At the r2SCAN with HSE06 band edges level, a magnesium-on-aluminum substitution (MgAl) in yttrium aluminium monoclinic (Al2Y4O9) (site 4e, (x, y, z) = (0.09, 0.68, 0.38), μ limit with the lowest defect E_form) shows a formation energy at the VBM for charge state +1 of 1.28 eV, a formation energy at the VBM for charge state 0 of 1.85 eV and a formation energy at the VBM for charge state -1 of 3.40 eV.
According to HSE06, the (01-1) Cu3Cr4P6O24 surface [P-1] (O-terminated, with a half layer of O, Cu and PO2 beneath, from the bulk band edges) has a surface electron affinity (EA) of 4.48 eV.
According to r²SCAN, MoNbB2 [Pmc2_1] has an absorption cross section per unit volume of a small sphere in water from 400 to 700 nm of 14 μm²/μm³ and an absorption cross section per unit volume of a small sphere in water from 700 to 1350 nm of 5.3 μm²/μm³.
At the HSE06 + SOC level, electrons in Zn2Sn2AsP3 [C2] shows a Seebeck coefficient (1e+18 cm⁻³ doping, 900 K) of -465 uV/K, a Seebeck coefficient (1e+19 cm⁻³ doping, 900 K) of -300 uV/K and a Seebeck coefficient (1e+20 cm⁻³ doping, 900 K) of -214 uV/K.
At the r2SCAN+D3(BJ)-ATM level, CuKTe [Cmcm] (remark: without LO-TO splitting) shows an ω_max(Γ) of 285 cm-1.
According to r2SCAN with HSE06 band edges, calcium on the indium site (CaIn) in InCaF5 [C2/c] (growth conditions most conducive to defect formation) (remark: further charges may be stable) has a defect formation energy at mid-gap of 0.61 eV.
According to r2SCAN + SOC, Cd2Fr3Cl7 [I4/mmm] has a spin splitting of the valence band of 0.00 meV, a linear-in-k valence-band spin-splitting parameter of 0.00 eV Å, a conduction band spin-splitting energy of 0.00 meV and a spin-splitting parameter α of the conduction band of 0.00 eV Å.
At the r2SCAN+rVV10 level, BiSc2O5 [Pc] shows a formation energy per atom of -2.84 eV atom⁻¹.
According to r2SCAN+U, the (210) VTiF6 surface [Fm-3m] (terminated by F (out of TiVF4), with a half layer of F, TiVF3 (out of TiVF4) and 2 F beneath, from the bulk band edges) has a surface ionisation energy of 5.45 eV.
According to HSE06 + SOC, Mg2BaSi2 [I4/mmm] has an intrinsic charge-carrier density (n_i, 300 K) of 3.6e+20 cm^-3, an intrinsic charge-carrier density (n_i, 600 K) of 3.9e+20 cm^-3 and an intrinsic charge-carrier density (n_i, 900 K) of 4.6e+20 cm^-3.
At the PBEsol+SOC level, Cs3ClBr2 [P-3m1] shows a theoretical lowest direct band-gap energy E_dir of 4.283 eV.
According to r²SCAN, a statistically disordered mixed crystal of LaY0.25In0.75O3 [Pnma] has a heat of mixing of 3.5 meV atom⁻¹, a ΔH_mix/[x(1 − x)] of 0.092 eV per shared site, a density of 6.82 g/cc and a departure of the cell volume from Vegard's law (positive if larger) of 0.0 %.
According to Boltzmann equation in r2SCAN, Li2ZnCl4 [Fd-3m] (temperature: 300) has an average phonon broadening relative to mode frequency at 300 K from the BTE with the r2SCAN functional of 9.60 %.
According to r2SCAN+U, Ta8Cr3O24 [Pmm2] has an unscreened plasma frequency of 1.42 eV, a √⟨v_F²⟩ of 4.74 ×10⁵ m/s, a bulk resistivity × electron mean free path of 115 ×10⁻¹⁶ Ω m², an ω_p,min of 0.51 eV, a Drude plasma energy (maximum over directions) of 1.71 eV and a resistivity × MFP along the best axis of 80.0 ×10⁻¹⁶ Ω m².
At the r²SCAN level, Al6Ca2Sr [P6/mmm] shows a g(E_F) of 0.46 per eV per atom.
According to r²SCAN, YZrFe2Ge2C [Cm] has an average volume per atom of 15.6 Å^3/atom.